DFT results

ScCoNiIn [F-43m] was studied in r2SCAN+SOC, where its orbital moments (spins along c, Co) equals 0.056 μB, its orbital moments (spins along c, Ni) equals 0.022 μB, its orbital moments (spins along a, Co) equals 0.059 μB and its orbital moments (spins along a, Ni) equals 0.010 μB. Within r2SCAN+SOC, ZrCoZn11 [C2/m] is found to have an orbital moments (spins along b, Co) of 0.088 μB. VNiIrGa [I-4m2] was studied in r2SCAN+SOC, where its orbital moments (spins along a, Ni) equals 0.013 μB. Within r2SCAN+SOC, MnFeNiSn [F-43m] is found to have an orbital moments (spins along a, Mn) of 0.012 μB, an orbital moments (spins along a, Fe) of 0.033 μB and an orbital moments (spins along a, Ni) of 0.025 μB. A15 V3Si was studied in r2SCAN+SOC, where its orbital moments (spins along a, V) equals -0.004 μB. Within r2SCAN+SOC, CaCoN [P42/mmc] is found to have an orbital moments (spins along c, Co) of 0.066 μB and an orbital moments (spins along a, Co) of 0.043 μB. Within r2SCAN+SOC, Pd14PtZn [P4/mmm] is found to have an orbital moments (spins along c, Pt) of 0.177 μB. KYCrCl6 [C2/c] was studied in r2SCAN+SOC, where its orbital moments (spins along [1 0 −0.36], Cr) equals -0.030 μB. Within r2SCAN+SOC, L10 Ni2FeGa [I4/mmm] is found to have an orbital moments (spins along c, Ni) of 0.045 μB and an orbital moments (spins along a, Ni) of 0.035 μB. Within r2SCAN+SOC, ScTiNi14 [P4/mmm] is found to have an orbital moments (spins along c, Sc) of -0.001 μB, an orbital moments (spins along c, Ti) of -0.005 μB, an orbital moments (spins along a, Sc) of -0.003 μB and an orbital moments (spins along a, Ti) of -0.006 μB. CoNi5As [P4/mmm] was studied in r2SCAN+SOC, where its orbital moments (spins along c, Co) equals 0.086 μB and its orbital moments (spins along a, Co) equals 0.077 μB. Within r2SCAN+SOC, NiMnTe [F-43m] is found to have an orbital moments (spins along a, Ni) of 0.028 μB, an orbital moments (spins along a, Mn) of 0.016 μB and an orbital moments (spins along a, Te) of -0.005 μB.